[HSEsol] ordered Cd0.75Zn0.25Se [P-43m, no. 215]: unit cell volume = 211.5 Å³, number of atoms in the cell = 8
[DFT-PBE] Na2NiO3 (sodium nickel oxide) [C2/m, no. 12]: unit cell volume = 251.3 Å³, number of formula units Z = 4
[DFT-PBEsol] intermetallic Mg2Sc2Nb [I4/mmm, no. 139]: unit cell volume (Z = 2) = 213.8 Å³
[DFT-PBE] ZrFeAs (zirconium iron arsenide) [Pnma, no. 62]: unit cell volume (12 atoms) = 183.8 Å³
[DFT-r2SCAN] intermetallic Ti2V2Pt [I4/mmm, no. 139]: unit cell volume = 147.8 Å³, number of atoms in the cell = 10, volume per atom = 14.78 Å³
[DFT-HSE06] AuInGeS4 [I-4]: unit cell volume (14 atoms) = 341.1 Å³, volume per atom = 24.37 Å³
[DFT-r2SCAN] intermetallic Y3MgSn2 [P312, no. 149]: unit cell volume (Z = 3) = 480.2 Å³
[DFT (LDA)] Bi3SbTe4I4 [P3m1, no. 156]: unit cell volume (Z = 1) = 428.5 Å³